Simulation summary

compound & space group & functional & remark & net magnetic moment [μB/formula unit] \\
\hline
ZrTiAg & No. 129 & DFT-r2SCAN & - & 0.00 \\
AgMg2GaTe4 & I-4 & DFT-r2SCAN & - & 0.00 \\
Cs$_3$Co$_3$FeO$_8$ & No. 3 & r2SCAN+U & - & 0.00 \\
ZnSnSbP & No. 9 & DFT-HSE06 & - & 0.00 \\
Ag$_3$I$_2$Br & No. 164 & r2SCAN+rVV10 & - & 0.00 \\
HfFePb & P-62m & DFT-PBEsol & another spin order may be lower & 1.27 \\
RuZn & No. 129 & DFT-r2SCAN & - & 0.00 \\
Fe$_3$Ni & No. 71 & DFT-PBEsol & - & 8.43 \\